Calculated properties

Sc-Mn compound ScMn₁₂ (I4̄m2) by DFT (r2SCAN) -> atomic volume 15.4 Å³ per atom
MnCo₃B₂ (manganese cobalt boride) (Fmm2), neutral Co on the B site, supercell size: 36 atoms by DFT (r2SCAN) -> near-Fermi-level density of states (DOS, window half-width ≈ 0.4 eV) 0.592 states/eV per atom, spin polarization P close to the Fermi level -23.31 %, net spin magnetization integrated over the cell 41.97 μ_B, maximum spin magnetic moment on a single atom 2.907 μ_B
Ba-Ca-Pd compound Ba₂Ca₃Pd₂ (C2/m) by DFT (r2SCAN) -> mean Ba Bader volume 37.4 Å3, mean Ca Bader volume 25.2 Å3, mean Pd Bader volume 48.1 Å3
ordered Hg₀.₅Zn₀.₅Se₀.₁₂₅S₀.₁₂₅Te₀.₇₅ (P1) by optPBE-vdW (remark: doubtful: it includes the strain energy of another functional's geometry) -> E_f -0.27 eV atom⁻¹
Ni₄Sn₃Sb (nickel tin antimonide) (Pmm2) by DFT (r2SCAN) -> elastic tensor component C11 189 GPa, elastic tensor component C12 86.8 GPa, elastic tensor component C13 106 GPa, elastic tensor component C22 208 GPa, elastic tensor component C23 89.2 GPa, elastic tensor component C33 186 GPa
Hf₂CuGe (hafnium copper germanide) (P2₁/m) by hybrid DFT (HSE06) -> theoretical bandgap energy 0.00 eV
Be2Zn3CdSe2Te4 (C2), +2% uniaxial strain along [100], other dimensions held by TASK -> theoretical smallest direct gap 2.505 eV
LiAgGa₂S₄ (lithium silver gallium sulfide) (I4̄2m) by PET-OMat-S (machine-learned potential) -> GH 23.55 GPa, E_Hill 61.44 GPa, elastic constant C11 72.69 GPa, elastic constant C12 49.31 GPa, elastic constant C13 38.15 GPa, elastic constant C33 74.76 GPa
Sr16PdTi7O32 (P4/mmm) by r2SCANh -> theoretical band gap with SOC 2.59 eV, crystallographic density Dx 5.18 g/cm3, formation energy with respect to competing phases -1 meV/atom
AcCoRuO₆ (actinium cobalt ruthenium oxide) (P312) by r2SCAN+U -> theoretical band gap with SOC 0.00 eV
calcium magnesium nitride (0001) grown on zinc-blende boron nitride (110) by r2SCAN+rVV10 with HSE06 band edges -> valence-band offset (film minus the substrate) 2.58 eV, conduction-band offset (film minus the substrate) 0.09 eV
Sc3Au2Al4 (C2/m) by DFT (r2SCAN) -> R at λ = 450 nm 41 %, R at λ = 550 nm 49 %, R at λ = 633 nm 53 %, R at λ = 650 nm 54 %
Cr-Mn-Rh-Ga compound CrMn₄Rh₁₀Ga₅ (R3̄m) by DFT (r2SCAN) -> atomic volume 13.7 Å³ per atom
GaZn₂PN₄ (I4̄), Li-on-Zn substitution, 2c lattice site at (0, 0.5, 0.25) in reduced coordinates by hybrid DFT (HSE06) (remark: further charges may be stable) -> transition level ε(0/-1) measured from the VBM 0.39 eV, transition level ε(0/-1) measured down from the CBM 3.49 eV
KLiMgS₂ (potassium lithium magnesium sulfide) (I4̄m2) by r2SCAN shifted to the HSE06 gap -> long-wavelength index of refraction 1.91, high-frequency dielectric constant 3.66, real part of the complex refractive index at 589 nm 1.97, static electronic birefringence 0.016, birefringence at 589 nm 0.017, Abbe number Vd 23
CaNi4Cu (P-6m2) by DFT (r2SCAN) -> number of 3d electrons per nickel atom in filled states 8.9, barycentre of the filled part of the Ni 3d band referenced to the Fermi energy -1.82 eV, number of 3d electrons per copper atom in filled states 9.8, barycentre of the filled part of the Cu 3d band referenced to the Fermi energy -3.13 eV